[PBE0] GdAsO4 (I4_1/amd, tetragonal) (remark: other calculations of this phase find no net moment): magnetic moment = 7.00 μB/formula unit
[r2SCAN] Ba2SrV2O8 (R3m): magnetic moment = 0.00 μB/formula unit
[vdW-DF-cx] Gd3Ga5O12 (Ia-3d, cubic) (remark: in its own antiferromagnetic order): magnetic moment = 0.00 μB/formula unit
[LDA] Ti5N2 (C2/c): magnetic moment = 0.00 μB/formula unit
[r2SCAN+rVV10] HfSb2S5 (C2/m): magnetic moment = 0.00 μB/formula unit
[r2SCAN+U] Cu3Mo4O12 (R-3, rhombohedral): magnetic moment = 3.00 μB/formula unit
[r2SCAN+rVV10] Li2WSiN4 (I-42m, tetragonal): magnetic moment = 0.00 μB/formula unit
[SCAN] TiCrO3 (R3c, rhombohedral) (remark: doubtful): magnetic moment = 2.0 μB/formula unit
[PBE] Pd3Co3GeSi2 (P-6, hexagonal) (remark: another spin order may be lower): magnetic moment = 2.15 μB/formula unit
[r2SCAN+rVV10] MnFePd3Ni3 (P-4m2, tetragonal) (remark: another spin order may be lower): magnetic moment = 10.22 μB/formula unit
[HSE06+D3] GeSb4S7 (P-3m1, trigonal): magnetic moment = 0.00 μB/formula unit
[r2SCAN+D4] Au2Sb3 (R-3m, rhombohedral): magnetic moment = 0.00 μB/formula unit